DFT results

We ran r2SCAN+U on Rb2CuFeCl6 (rubidium copper iron chloride) (space group Fm-3m) and found that its magnetization M is 0.00 μB/atom.
When carbon at the nitrogen position in MgZn2N2 (magnesium zinc nitride) (space group P-3m1) (in equilibrium with the phases into which the crystal would decompose) is calculated with r2SCAN with HSE06 band edges (remark: further charges may be stable), the formation energy E_f of the defect with charge -1 for a Fermi level at the top of the valence band is 4.88 eV.